Computed values

We ran DFT-r2SCAN on CaWN₃ (C2/m) and found that its shear modulus is 43 GPa and its Young's modulus is 116 GPa.
We ran r2SCAN+rVV10 on the cubic Si(110)/rhombohedral RbTbSe₂(101̄4) interface and found that its work of separation is 0.704 J/m², its shortest distance across is 2.38 Å and its interface dipole is 1.73 eV.